First-principles data

At the r²SCAN level, Zr₃Ru₄Sb in R3̄m shows a magnetic moment of 0.84 μB/formula unit.
According to GGA-PBEsol, hexagonal chromium monotelluride (remark: not the ground state) has a magnetic moment of 0.00 μB/formula unit.
At the r²SCAN level, SrPb₃ in R3̄m shows a magnetic moment of 0.00 μB/formula unit.
According to PBEsol+U, Cu₂NiSiO₄ in P2/m (remark: other calculations of this phase find no net moment) has a magnetic moment of 2.0 μB/formula unit.
According to r²SCAN, NiAl₃Ge in R3̄m has a magnetic moment of 0.00 μB/formula unit.
According to WC, TaPt₄Ni₄ in I4/mmm (remark: another spin order may be lower) has a magnetic moment of 0.86 μB/formula unit.
At the DFT-LDA level, Co₃Ni₂ in P3̄m1 (remark: doubtful; another spin order may be lower) shows a magnetic moment of 0.68 μB/formula unit.
At the r2SCAN+rVV10 level, rhombohedral BiFeO3 in R3c shows a magnetic moment of 0.00 μB/formula unit.
According to r2SCAN+rVV10, K₄Po₃ in P6₃/mmc has a magnetic moment of 0.00 μB/formula unit.
At the r²SCAN level, B2 NiMn shows a magnetic moment of 4.78 μB/formula unit.
According to r²SCAN, KGaO2 in R-3m has a magnetic moment of 0.00 μB/formula unit.
At the GGA-PBEsol level, Fe2SeTe in P-6m2 (remark: another spin order may be lower) shows a magnetic moment of 3.37 μB/formula unit.
At the r²SCAN level, Li₂B in Cmcm shows a magnetic moment of 0.00 μB/formula unit.
According to r²SCAN, Lu2WO6 in P212121 has a magnetic moment of 0.00 μB/formula unit.
At the r2SCAN+U level, Co₂SbOF₅ in P1̄ shows a magnetic moment of 0.00 μB/formula unit.
At the r²SCAN level, Al₂Hf₃N₅ in P6₃/mmc shows a magnetic moment of 0.48 μB/formula unit.
At the r²SCAN level, Mo₃Co₂Cu₃ in P2/m shows a magnetic moment of 0.00 μB/formula unit.
At the HSE level, Ti₅Cu₃ in P4̄m2 (remark: another spin order may be lower) shows a magnetic moment of 3.69 μB/formula unit.
According to GGA-PBEsol, RbAu₂Si₂ in I4/mmm has a magnetic moment of 0.00 μB/formula unit.
At the GGA-PBEsol level, RhCo in R3̄m (remark: another spin order may be lower) shows a magnetic moment of 2.27 μB/formula unit.
At the GGA-PBE level, NaHI₂ in R3̄m shows a magnetic moment of 0.00 μB/formula unit.
According to r2SCANh, Zn4Al6S13 in I-43m has a magnetic moment of 0.00 μB/formula unit.
According to GGA-PBE, FeCo3PdNi3 in P-4m2 (remark: another spin order may be lower) has a magnetic moment of 9.62 μB/formula unit.
At the r2SCAN+D4 level, Te2Cl in C2/m shows a magnetic moment of 0.00 μB/formula unit.